DFT results

Crystal & Symmetry & Method & C11 [GPa] & C12 [GPa] & C13 [GPa] & C22 [GPa] & C23 [GPa] & C33 [GPa] \\
\hline
Y5Bi & Cmmm & r²SCAN & 57.7 & 38.7 & 36.6 & 67.4 & 31.1 & 62.8 \\